1. α-SnS, antisite Sn on the S sublattice (SnS): r2SCAN+rVV10 with HSE06 band edges (remark: further charges may be stable) double acceptor level (-/2-) above Ev 0.80 eV, double acceptor level (-/2-) below Ec 0.38 eV
2. BiPS4 (Ibca), Bi vacancy, site 8e at 0 0.25 0.36: r2SCAN+rVV10 with HSE06 band edges (remark: further charges may be stable) transition level (3+/+) above Ev 0.50 eV, transition level (3+/+) below Ec 1.79 eV, transition level (+/3-) above Ev 1.12 eV, transition level (+/3-) below Ec 1.17 eV
3. CaPd2Au5 (Pbam): r²SCAN imaginary part of the interband dielectric function at 3 eV 10, imaginary part of the interband dielectric function at 5 eV 5.2
4. LiV2F6 (P42/mnm): r²SCAN atomic volume 11.2 Å^3/atom
5. Pd2RuLa8 (C2/m): r²SCAN saturation magnetic polarisation Js 0.036 T, spin polarization P at the Fermi energy 20 %
6. C4H8N2O4 (Pbca): r2SCAN+rVV10 shifted to the HSE06 gap n(0) 1.62, ion-clamped dielectric constant 2.63, n at 589 nm 1.64, Δn(λ → ∞) 0.173, Δn(589 nm) 0.187, reciprocal dispersive power 55
7. CaAgIn2 (R3m): PET-OMAD-S (machine-learned potential) (remark: without LO-TO splitting) highest Γ-point phonon frequency 173 cm⁻¹
8. Ag2HgSnTe3S (Cm): r2SCAN+rVV10 vibrational Helmholtz energy A_vib at 50 K 18 meV per atom, vibrational Helmholtz energy A_vib at 100 K 9 meV per atom, vibrational Helmholtz energy A_vib at 200 K -24 meV per atom, vibrational Helmholtz energy A_vib at 298 K -69 meV per atom, vibrational Helmholtz energy A_vib at 600 K -248 meV per atom, vibrational Helmholtz energy A_vib at 1000 K -547 meV per atom